DFT results

According to HSE06, MnI2·2H2O [C2/m] has a largest unsigned sphere-projected magnetic moment among manganese sites of 4.18 μ_B. At the r2SCAN level, Pd4ScCa3 [P4/mmm] shows a color coordinate L* of 83, a color coordinate a* of 3, a CIELAB yellow-blue coordinate b* of 16 and a chroma C* of 17. According to PBEsol, WMoGe4 [F222] has a formation energy of -0.01 eV per atom. At the r2SCAN+rVV10 level, Mo6PdTe6 [C2] shows a Drude plasma energy ħΩ_p of 1.15 eV, a root mean square (RMS) electron velocity on the Fermi surface of 1.66 ×10⁵ m/s, a resistivity–mean free path product (ρλ) of 68.2 ×10⁻¹⁶ Ω m², a minimum plasma frequency of 0.86 eV, a highest plasma frequency ωp in any direction of 1.48 eV and a resistivity scaling figure of merit ρλ for the best axis of 42.8 ×10⁻¹⁶ Ω m². According to DD-r2SCANH with spin-orbit coupling, 1T-ZrSe2 [P-3m1] has an excess of the smallest direct bandgap over the fundamental bandgap at the DD-r2SCANH level of 0.76 eV. At the r2SCAN+rVV10 level, Bi3Nb2Sc3 [P6_3/mcm] shows a volumetric mass density of 8.73 g/cc, an energy relative to the most stable decomposition products of 228 meV per atom, a cohesive energy of 4.65 eV per atom and a total density of states (TDOS) at EF of 0.35 per eV per atom. According to r2SCAN, Ba5B4TeO14 [P4/mnc] has a splitting of the top two valence bands of 0.00 eV. According to HSE06, KFe2PdCl8 [C2/m] has a largest unsigned sphere-projected magnetic moment among iron sites of 3.89 μ_B, a largest unsigned sphere-projected magnetic moment among palladium sites of 0.60 μ_B and a largest unsigned sphere-projected magnetic moment among chlorine sites of 0.15 μ_B. At the HSE06 level, Zn4CuAg [C2/m] ((100) in-plane biaxial strain of -1.5%) (remark: doubtful: it relaxed to a cell whose proportions differ from the given one's by over 8%) shows a density of states within about 0.2 eV of the Fermi energy of 0.185 states/eV per atom, an energy difference ΔE with respect to the unstrained lattice of 2.098 meV per atom and a mean biaxial stress (tension positive) of -1.387 GPa. At the r2SCAN level, SnSrF6 [R-3] shows a calculated bandgap of 6.17 eV. At the r2SCAN+U level, Cs3Rb2PuF9 [P-3m1] shows an abs(m_spin) on Pu (SOC) of 3.34 μ_B and a total spin moment M_spin with spin–orbit coupling (SOC) of 3.84 μB per formula unit. According to r2SCAN, Cu10YCa [Pmmm] has a Ca 3d partial density of states at the Fermi level per eV per Ca atom of 0.49, an Y 4d partial density of states at the Fermi level per eV per Y atom of 1.01 and a Cu 3d partial density of states at the Fermi level per eV per Cu atom of 0.13.